DFT results

crystal & symmetry & method & result \\
\hline
Ru3S5F2 & Cmcm & r²SCAN+rVV10 & cell volume 624.0 Å³; number of atoms in the cell 40; volume per atom 15.60 Å³ \\
MnFe4Al3 & P4/mmm & DFT (r2SCAN) & unit-cell volume (Z = 1) 102.6 Å³ \\
La2Ni15In11 & Cm & DFT-PBE & unit cell volume (56 atoms) 933.5 Å³; volume per atom 16.67 Å³ \\
TiSnSb & Fddd & DFT (r2SCAN) & unit cell volume (Z = 16) 1047 Å³; volume per atom 21.82 Å³ \\
Ag3AuIn8 & Ibam & hybrid DFT (HSE06) & conventional cell volume (48 atoms) 1089 Å³ \\
GaHfF5 & C2/c & DFT (r2SCAN) & cell volume V (28 atoms) 486.9 Å³ \\
Ta2NbTe6 & C2/m & r²SCAN+rVV10 & unit-cell volume 481.7 Å³; number of formula units Z 2 \\
ZnFeSe2 & P-1 & r²SCAN+rVV10 & conventional cell volume (16 atoms) 352.0 Å³ \\
CoNi7Si8 & P-1 & DFT (r2SCAN) & cell volume 379.2 Å³; number of formula units Z 2; volume per atom 11.85 Å³ \\
ZnMoN2 & P63/mmc & hybrid DFT (HSE06) & volume of the unit cell (8 atoms) 77.28 Å³; volume per atom 9.659 Å³ \\
TaNb3AsSb3 & Pmm2 & DFT-PBEsol & unit cell volume (8 atoms) 158.7 Å³ \\
RuOF2 & C2/m & r²SCAN+rVV10 & unit cell volume 187.0 Å³; number of atoms in the cell 16 \\
LiAlI4 & I-4 & DFT (LDA) & unit cell volume 423.5 Å³; number of atoms in the cell 12 \\
SrAg & Pnma & DFT (r2SCAN) & unit cell volume (Z = 8) 505.8 Å³ \\
Ca2Ag3La & P4/mmm & DFT-PBEsol & cell volume (6 atoms) 149.1 Å³; volume per atom 24.84 Å³ \\
alpha-MoSi2 & - & DFT-PBE & unit cell volume (6 atoms) 81.37 Å³ \\
BaSrNH & Cm & PET-MAD-S 1.6+D3(BJ) (machine-learned potential) & volume of the conventional unit cell 500.9 Å³; number of formula units Z 6; volume per atom 20.87 Å³ \\
Mg2NiAg & P4/mmm & DFT (r2SCAN) & cell volume V 63.64 Å³; number of atoms in the cell 4; volume per atom 15.91 Å³ \\
ScAgZn2 & Fm-3m & DFT (LDA) & unit cell volume 245.3 Å³; number of formula units Z 4 \\
Mg3Y3Rh2Zn & P-62m & r²SCAN+D3(BJ) & unit cell volume (9 atoms) 186.5 Å³; volume per atom 20.72 Å³ \\
Na3BiS4 & I-43m & hybrid DFT (HSE06) & conventional cell volume 381.0 Å³; number of atoms in the cell 16; volume per atom 23.82 Å³ \\
Ti2VBi & P4/mmm & DFT (r2SCAN) & unit cell volume (Z = 1) 70.95 Å³ \\
Hf3S5Se & Cm & PET-MAD-S 1.6+D3(BJ) (machine-learned potential) & unit-cell volume (Z = 2) 412.3 Å³ \\
InGa5P3Sb3 & Cm & PET-OMat-S (machine-learned potential) & volume of the conventional unit cell 627.3 Å³; number of formula units Z 2 \\
CaNiGe & P4/nmm & DFT (r2SCAN) & conventional cell volume (Z = 2) 114.4 Å³; volume per atom 19.06 Å³ \\
Ti3VNiZn & Imm2 & r²SCAN+rVV10 & unit cell volume (Z = 4) 348.5 Å³ \\
SrCa3Pt6Zn2 & R3m & DFT (r2SCAN) & unit cell volume (hexagonal axes) 674.3 Å³; number of formula units Z 3 \\
La3AlS6 & Cmc21 & DFT (r2SCAN) & cell volume 1048 Å³; number of atoms in the cell 40; volume per atom 26.21 Å³ \\
Al5N2P2Sb & R3m & optB88-vdW & unit cell volume (hexagonal axes) 533.6 Å³; number of atoms in the cell 30 \\
Ag3Co2Cl8 & C2/m & r²SCAN+U & cell volume 613.1 Å³; number of atoms in the cell 26 \\
La6BiSbO6 & Cm & MACE-MPA-0+D3(BJ) (machine-learned potential) & cell volume (28 atoms) 608.8 Å³ \\
RuAg & P63/mmc & DFT-PBEsol & unit cell volume (4 atoms) 59.55 Å³ \\